DFT results

At the HSE06 level, CsCuI2Cl6 (space group P-1) shows a theoretical band gap of 0.00 eV.
At the the RPA on a reaction (on r2SCAN's orbitals, with some energies from r2SCAN) level, WAl4 (space group Cm, monoclinic) (reaction: uptake_F2) (remark: from its rivals) shows an energy given off on taking up F2 by the RPA of 10.02 eV per molecule.
At the LDA against the same mixture relaxed again level, Na3BP2 (space group P21/c) (compare: mixture) shows an energy in LDA above the mixture of its competing phases of 103 meV per atom.
At the LDA level, NbIr3 (space group Pm-3m) shows a density of states within about 0.2 eV of the Fermi level of 0.407 states/eV per atom and a mean Fermi velocity of 6.040 10⁵ m/s.
At the r²SCAN level, Sr2Cu2ZrS5 (10-1) (space group C2/m, monoclinic) (top layer Cu, then S) shows a surface energy of 0.35 J/m2.
According to r²SCAN, KCuO (space group I4/mmm) has a rms displacement along one axis at 0 K (K) of 0.061 Å, a rms displacement along one axis at 0 K (Cu) of 0.049 Å and a rms displacement along one axis at 0 K (O) of 0.063 Å.
According to PET-OMat-S (machine-learned potential), MgTiCuIn (110) (space group P4mm, tetragonal) (film thickness 10.7 Å) has a surface energy of 1.05 J/m2.
At the r2SCAN+rVV10 level, BiCu2Te3 (space group Cc, monoclinic) shows a field gradient Vzz (Bi) of -9.59 ×10²¹ V/m², a field gradient's asymmetry (Bi) of 0.57, a quadrupole coupling size (Bi) of 97.8 MHz and a highest NQR line (Bi) of 15.9 MHz.
At the r²SCAN level, BaMg9In3 (space group C2/m, monoclinic) shows a states at the Fermi level per eV per atom of its element (Ba 5d) of 0.71, a states at the Fermi level per eV per atom of its element (In 5s) of 0.068 and a states at the Fermi level per eV per atom of its element (In 5p) of 0.38.
At the r2SCAN with HSE06 band edges level, a Tm atom occupying a Ca lattice site (Tm_Ca) in CaZrGeO5 (space group P-1, triclinic) (under the most favorable growth conditions for the defect) (remark: further charges may be stable) shows a formation energy with Fermi level at valence band top (charge +1) of -2.61 eV and a formation energy with Fermi level at valence band top (charge -1) of 6.87 eV.
According to r²SCAN, Sr3Pd2Cu2Ge4 (space group Immm, orthorhombic) has a permittivity at 633 nm (ε1) of -5.5 and a permittivity at 633 nm (ε2) of 9.5.
According to r²SCAN, Sr3PdIn2 (space group Pnma, orthorhombic) has a mean Bader charge (Sr) of 1.30 e, a mean Bader charge (Pd) of -1.35 e and a mean Bader charge (In) of -1.27 e.
At the r2SCAN+rVV10 level, C18H12Cl2N2O4 (space group P-1, triclinic) shows an energy above hull of 308 meV/atom, a cohesive energy of 5.20 eV/atom and a density of 1.75 g/cm³.
At the r2SCAN+U level, Cr2TiO5 (space group Cmcm, orthorhombic) (temp. 300 K) shows a median free path (heat carriers) of 120 nm, a median speed (heat carriers) of 4.3 km/s and a median lifetime (heat carriers) of 23 ps.
At the r²SCAN level, ScMg2Al (space group Pmmm, orthorhombic) shows an interband ε2 (0.5 eV) of 33, an interband ε2 (0.75 eV) of 37, an interband ε2 (1 eV) of 26, an interband ε2 (1.25 eV) of 24, an interband ε2 (1.5 eV) of 19 and an interband ε2 (2 eV) of 19.
According to r2SCAN+rVV10, W2Nb2SSe7 (space group P3m1, trigonal) has a density of states within about 0.4 eV of the Fermi level of 0.387 states/eV per atom.